Calculated properties

formula, symmetry, case, theory, remark, result, lab value
Cu2 Rb1 Si1, R-3m, -, "phonons alone in r2SCAN, at 300 K", -, r2SCAN electron mean free path at 300 K 7.1 nm, -
Rb2VF6, C2/m, -, r2SCAN+U, -, calculated energy gap 1.37 eV, -
Mn1 O3 V1, I41/amd, -, r2SCAN+U, -, maximum atomic magnetic moment μ_max 4.01 μB; magnetic polarization J 0.94 T; energy gain of the FM state over the most stable alternative spin configuration 6.6 meV per magnetic atom, -
RbMnSe2, I-4m2, -, r²SCAN, -, density 4.36 g cm⁻³; formation energy ΔE_cp relative to the most competing phases 135 meV per atom; cohesive energy E_c 3.23 eV per atom; total DOS at the Fermi energy 0.43 per eV per atom, -
fluorite-type LaH2, -, "(001) biaxial strain, ε = +3%", r²SCAN, without LO-TO splitting, highest optical phonon frequency at Γ 936 1/cm, -
NiAs-type ZrTe, -, -, r2SCAN+rVV10, -, solar-weighted absorptance of a planar surface 45 %; −Re(ε)/Im(ε) at a wavelength of 633 nm 0.00; reflectance R at λ = 633 nm 51 %; daylight transmittance at a film thickness of 10 nm 28 %; polarization contrast in reflectance at 633 nm 2 points; avg. imaginary dielectric constant from band-to-band transitions (800–2500 nm) 36.4, -
In1 Pb2 Te3, P-3m1, -, PBEsol with the coupling to phonons, -, electronic specific heat coefficient γ 12.80 mJ/(mol K²), -
F3 In1, R-3c, -, PBEsol, -, K_0 19 GPa, -
WC-type MoP, -, -, r²SCAN, -, bulk resistivity at room temperature 11.1 uOhm cm, -
alpha-Ta2C, P-3m1, at 6 GPa, PBEsol, -, calculated energy gap 0.00 eV, "Ta2C (P-3m1) at ambient pressure: band gap = 0 eV (a metal, no gap)"
Cd3 Na2 Pb1, P63/mmc, -, r²SCAN, -, formation enthalpy -0.14 eV per atom, -
hexagonal GaN, -, -, PBEsol, -, "softest optical mode frequency at q = 0 (negative if unstable) 136.1 1/cm; orientationally averaged electronic relative permittivity ε_r,∞ 5.852; long-wavelength refractive index n_∞ averaged over polarisation directions 2.419", "electronic permittivity = 5.35 (wurtzite, high-frequency), refractive index = 2.5 (298 K)"
rock-salt TaC, -, -, r²SCAN, -, bulk resistivity at room temperature 19.9 uOhm cm, resistivity = 30 μΩ cm (NaCl type)
Br2 Ca1 I4 In4, P4/mnc, -, r2SCAN+rVV10, -, K_0 18 GPa, -
CdI2-type PdTe2, -, P = 3 GPa, PET-MAD-S 1.6 (machine-learned potential), -, softest optical mode frequency at q = 0 (negative if unstable) 75.29 1/cm, -
Cu1 S3 Tl1 Zr1, Cmcm, -, r²SCAN, -, density 5.81 g cm⁻³; formation energy ΔE_cp relative to the most competing phases -29 meV per atom; cohesive energy E_c 4.60 eV per atom, -
LiRh2Sn, Fm-3m, -, anisotropic Eliashberg theory in PBEsol, -, superconducting transition temperature from anisotropic Eliashberg theory 0.0 K, -
YAlN2, P3m1, +1.5% biaxial strain in the (0001) plane, MACE-MPA-0+D3(BJ) (machine-learned potential), -, V/N 14.3 Å³ per atom, -
MoCoB, Pnma, -, the RPA on formation and cohesion (on PBEsol's orbitals), from ferromagnetic hcp Co, ΔE_f^RPA -0.42 eV per atom, -
Cu3 Hf1 Li1 S4, P-43m, -, r2SCAN+rVV10, -, density 4.91 g cm⁻³; formation energy ΔE_cp relative to the most competing phases 69 meV per atom; cohesive energy E_c 4.60 eV per atom, -
As2 Ge1 S5, P21, -, r2SCAN+D4, -, formation enthalpy -0.22 eV per atom, -
Cu1 Ir1 Pt1 Ru1, P4mm, -, PBEsol, -, softest optical mode frequency at q = 0 (negative if unstable) 99.78 1/cm; 300 K lattice-scattering resistivity in the basal plane 6.765 uOhm cm; e-ph resistivity at 300 K (I ∥ c) 9.001 uOhm cm; λ 0.215; electron MFP at 300 K 12.00 nm, -
Al2 Bi2 Mg3 Te3, Imm2, -, r²SCAN, -, V/N 33.1 Å³ per atom, -
Cs2I3Br, C2/m, -, "r2SCAN, of the electrons alone, at long wavelengths", -, birefringence 0.523; RI 1.921, -